LDA predicts that Ca2AuN [R-3m] has a cell volume (hexagonal axes, 12 atoms) of 224.2 Å³ and a volume per atom of 18.68 Å³.